Compound & Space group & Case & Theory & Remark & Result \\
\hline
Ba4AgSb3O12 & Im-3m & electrons & HSE06 + SOC & - & S at carrier concentration 1e+18 cm⁻³ and T = 300 K -326 μV/K; S at carrier concentration 1e+19 cm⁻³ and T = 300 K -146 μV/K; S at carrier concentration 1e+20 cm⁻³ and T = 300 K -39 μV/K \\
Ag$_4$AuSn & Amm2, orthorhombic & tin-119 Mössbauer spectra & DFT (r2SCAN) & - & Sn Mössbauer shift δ (w.r.t. CaSnO$_3$ or SnO$_2$) 2.24 mm/s; ΔE$_Q$(Sn) -0.44 mm/s; principal EFG component V$_{zz}$ at the Sn site 5.21 ×10²¹ V/m²; Sn quadrupolar asymmetry parameter η$_Q$ 0.40 \\
Li2YUF8 & I-4 & - & r2SCAN+U & - & E$_f$ -3.88 eV/atom \\
C$_7$H$_6$ClNS & P$\bar{1}$, triclinic & - & r2SCAN+rVV10 & - & bulk-to-shear modulus ratio 1.90; v$_l$ 3.71 km/s; shear wave velocity 2.06 km/s; average speed of sound 2.30 km/s; θ$_D$ 308 K; lower limit of lattice thermal conductivity 0.88 W/(m·K) \\
YFeAl2 & Cmcm & - & optB86b-vdW & - & mean density of states in a window of roughly ±0.2 eV centred on E$_F$ 1.058 states/eV per atom; near-E$_F$ spin polarization -33.71 %; maximum local spin moment 1.547 Bohr magnetons \\
Ir$_2$RhV & Ama2, orthorhombic & - & DFT (r2SCAN) & - & stiffness coefficient c$_{11}$ 636 GPa; stiffness coefficient c$_{12}$ 182 GPa; stiffness coefficient c$_{13}$ 182 GPa; stiffness coefficient c$_{22}$ 595 GPa; stiffness coefficient c$_{23}$ 191 GPa; stiffness coefficient c$_{33}$ 592 GPa \\
C$_8$H$_{11}$NO$_3$S$_2$ & P$\bar{1}$, triclinic & - & r2SCAN+rVV10 & - & dE_g/dP -95.1 meV/GPa; theoretical derivative of the band gap with respect to ln V 1.07 eV; theoretical direct-gap volume deformation potential a$_V$ 0.96 eV; bulk modulus 11.2 GPa \\
C7H5Br2NO2 & P-1 & at 1 GPa & rVV10 & doubtful & conduction-band effective mass 5.47 m_0 \\
H$_6$Mg$_2$Na$_2$Ni & Pnma, orthorhombic & (101) surface, terminated by Na over 2 H (out of NaH$_2$), Na, Na (out of NaH$_2$) and NaH$_3$ & DFT (r2SCAN) & - & empty surface state depth below E$_C$ 0.22 eV; mean of the two principal surface stresses (tension positive) 0.0 N/m \\
C11H12N2O & P21 & - & r2SCAN+rVV10 & - & hole effective mass along b 9.1 m_0; m$_h$ at 5° to [001] 14 m_0; effective mass of holes at 5° to the bc-plane normal 48 m_0 \\
CGa$_2$Mo$_2$ & P6$_3$/mmc, hexagonal & - & DFT (r2SCAN) & - & stiffness coefficient c$_{11}$ 264 GPa; stiffness coefficient c$_{12}$ 76.8 GPa; stiffness coefficient c$_{13}$ 118 GPa; stiffness coefficient c$_{33}$ 379 GPa; stiffness coefficient c$_{44}$ 90.9 GPa \\
B$_2$N$_3$Rh$_2$Y$_3$ & I4/mmm, tetragonal & - & DFT (r2SCAN) & - & principal EFG component V$_{zz}$ at the Rh site 14.8 ×10²¹ V/m²; Rh quadrupolar asymmetry parameter η$_Q$ 0.00; principal EFG component V$_{zz}$ at the B site -1.08 ×10²¹ V/m²; B quadrupolar asymmetry parameter η$_Q$ 0.00; absolute value of the nuclear quadrupole coupling constant of boron 1.06 MHz; highest NQR transition frequency for B 0.530 MHz \\
Li3UO4 & I4/mmm & - & r2SCAN+U & - & 298 K rms displacement ⟨u_c²⟩^(1/2) of lithium atoms 0.135 Å; Li RMS displacement ⊥ c at 298 K 0.148 Å; 298 K rms displacement ⟨u_c²⟩^(1/2) of uranium atoms 0.073 Å; U RMS displacement ⊥ c at 298 K 0.055 Å; 298 K rms displacement ⟨u_c²⟩^(1/2) of oxygen atoms 0.086 Å; O RMS displacement ⊥ c at 298 K 0.100 Å \\
B$_2$Ir$_3$Th & P6/mmm, hexagonal & - & DFT (r2SCAN) & - & unscreened Drude plasma energy 4.95 eV; minimum unscreened plasma energy over polarizations 2.87 eV; lowest plasmon energy 22.81 eV; percentage of solar radiation absorbed by an opaque slab 42 %; VLT (10 nm film) 25 %; spectral width of the hyperbolic regime 0.35 eV \\
Ba$_6$SSe$_2$Te$_3$ & C2/m, monoclinic & at 300 K & r2SCAN+rVV10 & - & upper cut-off frequency enclosing 50% of the integrated spectral thermal conductivity κ(ω) 40 cm⁻¹; upper cut-off frequency enclosing 90% of the integrated spectral thermal conductivity κ(ω) 82 cm⁻¹ \\
SnPd2Cu & Fm-3m & - & DFT (r2SCAN) & - & frequency of the lowest Γ-point optical mode (negative values denote imaginary frequencies) 123.3 cm⁻¹ \\
Mo3O8 & C2/m & - & r2SCAN+U & - & average volume per atom 15.7 A^3/atom \\
smirnite (Bi$_2$O$_5$Te) & - & - & DFT (r2SCAN) & signs depend on the cell's orientation & second-order nonlinear coefficient d$_{33}$ 6.26 pm/V; second-order nonlinear coefficient d$_{32}$ 3.62 pm/V; second-order nonlinear coefficient d$_{31}$ -3.35 pm/V \\
Sc2Ni17C3 & R-3m & - & DFT (r2SCAN) & - & Bader partial charge averaged over Sc sites 1.75 e; Bader partial charge averaged over Ni sites -0.02 e; Bader partial charge averaged over C sites -1.04 e \\
Se$_2$Sr$_2$Te & I4/mmm, tetragonal & - & RPA@r2SCAN & - & E$_f$ -1.74 eV/atom \\
ordered Hf$_{1.5}$Zr$_{1.5}$In & Pmmm, orthorhombic & - & DFT (r2SCAN) & - & Im ε$_{inter}$ at ħω = 0.5 eV 59; Im ε$_{inter}$ at ħω = 0.75 eV 60; Im ε$_{inter}$ at ħω = 1 eV 55; Im ε$_{inter}$ at ħω = 1.25 eV 39; Im ε$_{inter}$ at ħω = 1.5 eV 30; Im ε$_{inter}$ at ħω = 2 eV 21 \\
D022 Al$_3$Nb & I4/mmm, tetragonal & - & DFT (r2SCAN) & - & average phonon frequency 266 cm⁻¹; Debye temperature from the mean lattice vibrational frequency 509 K; maximum phonon gap 0 cm⁻¹; energy of zero-point lattice vibrations 49.4 meV/atom; isochoric specific heat capacity (298 K) 0.497 kJ/(kg K) \\
CrCs$_{12}$F$_{28}$Ir$_3$ & Immm, orthorhombic & - & DFT (r2SCAN) & - & average volume per atom 20.4 A^3/atom \\
BeMg$_3$S$_2$Se$_2$ & R3m, rhombohedral & - & evGW@r2SCAN & - & theoretical E$_g$ (direct) 5.035 eV \\
BaGa2Se4 & Cccm & +1.5% biaxial strain in the (010) plane & DFT (r2SCAN) & - & d$_{max}$ from Ba to its first coordination shell 3.427 Å; (010) out-of-plane strain -1.074 % \\
CaO$_8$V$_3$ & C2/m, monoclinic & - & hybrid DFT (HSE06) & - & theoretical smallest direct band-gap energy E$_g$,dir 2.63 eV \\
calcite-type BGaO$_3$ & - & - & DFT (r2SCAN) & - & lattice contribution to the thermal conductivity along a at 300 K (Boltzmann transport, r2SCAN functional) 16.88 W/(m·K); b-axis κ$_l$ at T = 300 K obtained by solving the BTE with the r²SCAN functional 16.88 W/(m·K); lattice thermal conductivity along the c axis at 300 K (BTE, r2SCAN) 17.48 W/(m·K); thermal-conductivity-weighted median phonon mean free path at 300 K from r2SCAN BTE calculations 38.8 nm; isotopically pure average lattice thermal conductivity at 300 K (r2SCAN, BTE) 17.42 W/(m·K); four-phonon (4ph) share of scattering among the phonons responsible for heat transport at 300 K from the Peierls–Boltzmann equation in r2SCAN 3.0 % \\
Cl$_6$KLiZr & P$\bar{3}$1c, trigonal & - & r2SCAN+rVV10 & - & average volume per atom 27.3 A^3/atom \\
In$_5$Pd$_4$Pt & P4/mmm, tetragonal & - & DFT (r2SCAN) & - & In 5p orbital occupancy per atom 2.1; In 5p-band center vs. E$_F$ (occupied states) -4.07 eV \\
BaBiBrO$_2$ & I4mm, tetragonal & - & GW (G0W0 from r2SCAN) & - & theoretical E$_g$ 2.86 eV \\
C$_{36}$H$_{34}$O$_2$ & P$\bar{1}$, triclinic & - & r2SCAN+rVV10 shifted to the HSE06 gap & - & theoretical blueshift of the absorption onset from the bandgap 0.08 eV; absorption threshold for vertical transitions at α = 10 μm⁻¹ 2.48 eV; direct absorption coefficient at 589 nm 0.00 per μm; maximum theoretical PV efficiency for a 0.5-micrometer-thick absorber (direct absorption only) 8.3 % \\
CsO$_8$P$_2$Ta & C2/m, monoclinic & - & r2SCAN+rVV10 & - & E$_f$ -2.71 eV/atom \\